Computed values

We ran r2SCAN+SOC on C6H10NNaO9S (space group P-1) and found that its valence-band spin splitting is 0.00 meV, its coefficient α of the SOC-induced valence-band spin splitting is 0.00 eV Å, its conduction-band spin splitting Δc is 0.00 meV and its linear spin-splitting coefficient of the conduction band is 0.00 eV Å.